Crystal & Symmetry & Functional & Remark & Result \\
\hline
Ir(001)/AlF$_3$(01$\bar{1}$2) (rhombohedral trifluoride type) interface & - & r2SCAN+rVV10 & this method failed a lab check: a work of adhesion's change between two substrates & ideal work of separation (W$_{sep}$) 0.44 J m⁻²; adhesion work (no more than twice the surface energy of the metal) 0.44 J m⁻²; contact angle (CA) 151 degrees \\
FeCu3 & P4/mmm & r2SCAN & - & free-carrier plasma frequency 5.32 eV; root mean square (RMS) electron velocity on the Fermi surface 5.34 ×10⁵ m/s; λ × ρ$_0$ 9.87 ×10⁻¹⁶ Ω m²; minimum plasma frequency 4.56 eV; largest principal value of ω$_p$ 5.66 eV; product of resistivity and electron mean free path along the most favourable axis 8.48 ×10⁻¹⁶ Ω m² \\